Calculated properties

La4Pd12Cu in Im-3m | DFT-r2SCAN | mean atomic volume: 18.5 Å³ per atom
La4As3 in I-43d, cubic | r²SCAN+rVV10 | elastic stiffness constant C11: 127 GPa | elastic stiffness constant C12: 39.2 GPa | elastic stiffness constant C44: 28.6 GPa
CoPdTe4 in C2/m, monoclinic | r²SCAN+rVV10 | optical absorption per unit volume of a small spherical particle in water between 400 and 700 nm: 17 μm²/μm³ | optical absorption per unit volume of a small spherical particle in water between 700 and 1350 nm: 4.4 μm²/μm³
SrReO3 in C2/m | DFT-r2SCAN | energy above the ground-state hull: 0.0 meV atom⁻¹ | cohesive energy Ec: 5.95 eV/atom | theoretical density: 6.98 g/cc | formation energy with SOC: -2.361 eV/atom
PbTe3 in P4/nmm, tetragonal, (100) face, 6.7 Å thick layer | HSE12 (remark: doubtful) | work function φ: 4.91 eV
BaIn2P2 in P21/c, monoclinic | r²SCAN+rVV10 | density of states effective mass for electrons: 1.3 m0 | 300 K effective density of conduction-band states NC: 3.6e+19 cm^-3 | energy distance from the lowest conduction band to the next: 0.00 eV | effective mass of holes: 0.74 m0 | DOS effective mass m*_DOS (holes): 1.8 m0 | effective DOS Nv (T = 300 K): 5.9e+19 cm^-3
Ca4Pt3Bi8 in P-4m2 | r²SCAN+rVV10 | optical absorption per unit volume of a small spherical particle in water between 400 and 700 nm: 29 μm²/μm³ | optical absorption per unit volume of a small spherical particle in water between 700 and 1350 nm: 3.8 μm²/μm³
CaPbF6 in R-3, rhombohedral | PBEsol+D3(BJ) (remark: doubtful: it includes the strain energy of another functional's geometry) | heat of formation: -2.62 eV/atom
ringwoodite (Mg2SiO4) | DFT-r2SCAN | theoretical density: 3.57 g/cc | E_hull (compound itself excluded from the hull): 55 meV atom⁻¹ | cohesive energy Ec: 5.80 eV/atom [experiment: density = 3.56 g/cm³ (ringwoodite, calculated (X-ray) density, Mg end-member)]
Li2PrGe2 in I4/mmm, tetragonal, (112) face | RPBE | adsorption energy of intact N2 (RPBE): -0.19 eV
Cs2AgVS4 in Fddd, orthorhombic | r²SCAN+rVV10 | hole effective mass along the a axis: 0.78 m0 | b-axis hole mass mh,b: 2.7 m0 | hole effective mass along c: 33 m0
MgPd2Ga in P4/mmm, tetragonal, neutral H interstitial defect, 32-atom supercell, referenced to the pure elements | DFT-r2SCAN | formation energy E_f: 0.67 eV
TlBa4Bi3O12 in C2/m, monoclinic | DFT-r2SCAN | closest Bi–O contact distance: 2.12 Å | closest Tl–O contact distance: 2.25 Å | closest Ba–O contact distance: 2.68 Å
Sr3Fe2PdO9 in P-3m1, trigonal | DFT-HSE06 | max abs(m) in Fe atomic spheres: 3.48 μ_B | max abs(m) in Pd atomic spheres: 0.24 μ_B
Heusler Pd2HfGa | DFT-r2SCAN | heat of formation: -0.75 eV/atom
Gd2SnI2 in P-3m1, trigonal | r²SCAN+rVV10 | valence-band separation Ev1 − Ev2 within the VBM spin channel: 0.00 eV